Simulation summary

Compound	Symmetry	System	Theory	Remark	Result
tetragonal CoNi₃Pt₁₂	#123	-	r²SCAN	-	volume per atom 14.4 A^3/atom
spinel CdCr₂O₄	-	-	PBE+U	of the electrons alone, at long wavelengths	refractive index 2.33; birefringence 0.000
rhombohedral Mo₃C₂	#167	-	r²SCAN	-	PDOS(E_F) of molybdenum 4d orbitals per eV per atom of Mo 1.13; PDOS(E_F) of carbon 2p orbitals per eV per atom of C 0.14
CdGaSbS	R3m	Ga on Cd's site	r2SCAN+rVV10 with HSE06 band edges	further charges may be stable	trap level E_t − E_v (+/-) 0.87 eV; trap depth E_c − E_t (+/-) 0.04 eV
cubic Ca₆HfS₈	#225	conduction electrons	HSE06+SOC	-	S (300 K, doping 1e+18 cm⁻³) -514 uV/K; S (300 K, doping 1e+19 cm⁻³) -319 uV/K; S (300 K, doping 1e+20 cm⁻³) -148 uV/K; S (300 K, doping 1e+21 cm⁻³) -45 uV/K
hexagonal ScNi₃Ge₂	#194	-	r²SCAN	-	PDOS(E_F) of scandium 3d orbitals per eV per atom of Sc 0.71; PDOS(E_F) of nickel 3d orbitals per eV per atom of Ni 0.56; PDOS(E_F) of germanium 4s orbitals per eV per atom of Ge 0.032; PDOS(E_F) of germanium 4p orbitals per eV per atom of Ge 0.32
monoclinic Fe₂CrBr₈	#8	-	r2SCAN+U+rVV10	-	heat of formation -0.73 eV atom⁻¹
rhombohedral In₂Li₂SrP₂	#166	on the lattice of Na2Li2SrP2	GGA-PBEsol	-	electronic DOS in a window of about ±0.2 eV centered on the Fermi energy 0.398 states/eV per atom